Task: estimate the PET-MAD-S 1.6 (machine-learned potential) result for InCu4Sn (F-43m).
Answer: conventional cell volume 358.8 Å³, number of atoms in the cell 24 and volume per atom 14.95 Å³

Q: What does DFT-PBEsol give for V₅CuSi₂ (P4̄m2)?
A: The unit cell volume is 99.41 Å³, the number of formula units Z is 1 and the volume per atom is 12.43 Å³.

Q: What does DFT (r2SCAN) give for AgGaSiO₅ (P1)?
A: The cell volume (128 atoms) is 1714 Å³ and the volume per atom is 13.39 Å³.

Q: What does PET-OMat-S (machine-learned potential) give for Sr2Ni4GeSi (P-3m1)?
A: The unit cell volume is 151.6 Å³, the number of atoms in the cell is 8 and the volume per atom is 18.94 Å³.

Q: What does r2SCAN0 give for Pb₆SeS₅ (P6̄2m)?
A: The unit cell volume is 325.6 Å³ and the number of formula units Z is 1.

Q: What does r2SCAN+SOC give for Al₂B₃P₄N (R3m)?
A: The cell volume V (hexagonal axes) is 416.0 Å³ and the number of formula units Z is 3.

Task: estimate the hybrid DFT (HSE06) result for CdO (F-43m).
Answer: volume of the unit cell 130.7 Å³ and number of atoms in the cell 8

Task: estimate the DFT (r2SCAN) result for Tl₃In₅S₄ (P3m1).
Answer: unit-cell volume (Z = 1) 334.5 Å³